First-principles data

| crystal | space group | system | method | remark | result |
|---|---|---|---|---|---|
| Sr13Al6Si8O | C2/m | neutral Sr vacancy, site 2a at 0 0 0, Sr-rich | r2SCAN | - | ΔE_f without atomic relaxation 3.99 eV |
| ScFe6Ge4 | R-3m | neutral Ge vacancy, site 6c at 0 0 0.13, Ge-rich | r2SCAN | - | ΔE_f without atomic relaxation 2.26 eV; change in total magnetic moment 1 μB |
| Fe7Co2 | P-3m1, No. 164 | V_Co (q = 0) defect, Co-rich growth conditions | r2SCAN | ends as Fe on Co's site beside a vacancy of Fe | ΔE_f without atomic relaxation 3.12 eV; change in total magnetic moment -0.5 μB |
| Ti5FeNi4 | P4/mmm, No. 123 | V_Fe (q = 0) defect, Fe-rich growth conditions | r2SCAN | Another defect let the crystal relax to a form that is 6 meV per atom lower, so the crystal may be unstable, though in a metal so small a gain may come from the sampling of k-points | ΔE_f without atomic relaxation 1.49 eV; change in total magnetic moment 1.6 μB |
| Sr2CuO3 | Immm | neutral O vacancy, site 2d at 0.5 0 0.5, O-rich | r2SCAN | - | ΔE_f without atomic relaxation 3.35 eV; change in total magnetic moment 0.0 μB |
| Ba2Zn2F9 | Pnma | neutral F vacancy, site 4c at 0.19 0.25 0.73, F-rich | r2SCAN | - | ΔE_f without atomic relaxation 1.46 eV; change in total magnetic moment -1 μB |
| NaPrTiO4 | P4/nmm | neutral O vacancy, site 4f at 0.75 0.25 0.26, O-rich | r2SCAN | - | ΔE_f without atomic relaxation 6.14 eV; change in total magnetization ΔM (4f moments not counted) 0.0 μB |
| brannerite-type zinc metavanadate | - | Vac_V (q = 0) defect, V-rich growth conditions | r2SCAN | - | ΔE_f without atomic relaxation 16.67 eV; change in total magnetic moment 1 μB |
| ordered WSe0.5S1.5 | Pm, No. 6 | V_S (q = 0) defect, 1b site (0.33, 0.5, 0.24), under S-rich conditions | r²SCAN+rVV10 | - | ΔE_f without atomic relaxation 3.51 eV; change in total magnetic moment 0.0 μB |
| La4MnOSe6 | P63mc, No. 186 | V_Se (q = 0) defect, 6c site (0.12, 0.88, 0.06), under Se-rich conditions | r2SCAN | - | ΔE_f without atomic relaxation 4.13 eV; change in total magnetic moment 0.0 μB |
| Hf6CoGa2 | P-62m, No. 189 | V_Hf (q = 0) defect, Wyckoff site 3g, x = 0.75, y = 0, z = 0.5, hafnium-rich environment | r2SCAN | - | ΔE_f without atomic relaxation 3.52 eV |
| Ru7IrO16 | Immm, No. 71 | V_Ru (q = 0) defect, lattice site 2a (0 0 0), μ_Ru at the Ru-rich limit | r2SCAN | - | ΔE_f without atomic relaxation 6.00 eV; change in total magnetic moment 1.7 μB |
| iridium(III) sulfide (Ir2S3) | Pbcn, No. 60 | V_S (q = 0) defect, 4c site (0, 0.55, 0.25), under S-rich conditions | r2SCAN | - | ΔE_f without atomic relaxation 3.39 eV; change in total magnetic moment 0.0 μB |
| SrNbF7 | P21/m, No. 11 | V_F (q = 0) defect, 2e (0.17, 0.25, 0.95), F-rich environment | r2SCAN | - | ΔE_f without atomic relaxation 5.37 eV; change in total magnetic moment 1 μB |
| SrZn2Ge2 | I4/mmm, No. 139 | V_Ge (q = 0) defect, Ge-rich growth conditions | r2SCAN | - | ΔE_f without atomic relaxation 1.38 eV |
| ordered Hg0.125Cd0.875Te | F-43m, No. 216 | V_Hg (q = 0) defect, Hg-rich growth conditions | r²SCAN+rVV10 | - | ΔE_f without atomic relaxation 2.35 eV; change in total magnetic moment 0.0 μB |